Computed values

r²SCAN with HSE06 band edges predicts that V on Cu's site in La3CuSiS7 (space group P63) (remark: further charges may be stable) has a (+3/+2) level relative to the valence band maximum of 0.17 eV, a (+3/+2) level's depth below the conduction band minimum of 2.50 eV, a (+2/+1) level relative to the valence band maximum of 1.07 eV and a (+2/+1) level's depth below the conduction band minimum of 1.60 eV.